{"compound": "TiRu3RhAl3(110) surface", "space_group": "No. 99", "system": "10.6 Å film", "method": "r2SCAN", "mean nearest-neighbor separation [Å]": 2.555, "film thickness (nucleus to nucleus) [Å]": 8.637, "separation of the closest pair of atoms [Å]": 2.500}
{"compound": "YCd2SbO6", "space_group": "No. 146", "system": "+0.75% shear strain between [0001] and [11-20]", "method": "HSE06", "mean nearest-neighbor separation [Å]": 2.056, "shortest Y–X distance (X in the first shell) [Å]": 2.205, "maximum distance from Y to its first-shell neighbors [Å]": 2.315}